DFT results

NaGaSTe in Cc, #9 by PBEsol -> bulk modulus K 28 GPa